Simulation summary

trigonal Pb2BaF6 (space group P321, trigonal) / PBE0 / unit cell volume (9 atoms) 154.2 Å³
rhombohedral Pb3CdSe2Te2 (space group R3m, rhombohedral) / DFT-PBEsol / unit cell volume (hexagonal axes) 700.2 Å³ / number of formula units Z 3 / volume per atom 29.17 Å³
monoclinic Zn4Cd4Se3Te5 (space group Pm, monoclinic) / DFT-r2SCAN / unit cell volume 469.7 Å³ / number of formula units Z 1
trigonal WZrS3Te (space group P3m1, trigonal) / DFT (LDA) / unit cell volume (Z = 1) 119.5 Å³ / volume per atom 19.91 Å³
orthorhombic GaTlLi2Se4 (space group Aem2, orthorhombic) / DFT-PBEsol / conventional cell volume (Z = 4) 799.9 Å³
W2Cr (space group I4/mmm) / DFT-r2SCAN / unit cell volume (Z = 2) 86.82 Å³
cubic Cd3Nb2P4 (space group P-43m, cubic) / DFT-PBEsol / unit cell volume (Z = 1) 194.3 Å³ / volume per atom 21.59 Å³
tetragonal HfPbO3 (space group P4mm, tetragonal) / MACE-MPA-0 (machine-learned potential) / cell volume V (5 atoms) 72.91 Å³